SevenNet-0 (machine-learned potential) predicts that CuGePS (R3m) has a lowest zone-center optical phonon frequency (negative if imaginary) of 60.76 cm^-1. DFT-PBEsol predicts that rhombohedral C3S (R3m, No. 160) (-1.2% equibiaxial strain in (10-10)) has a lowest zone-center optical phonon frequency (negative if imaginary) of 62.60 cm^-1.